First-principles data

At the r2SCAN level, cubic NbCo4Au (F-43m) shows a net magnetic moment of 0.99 μB per atom.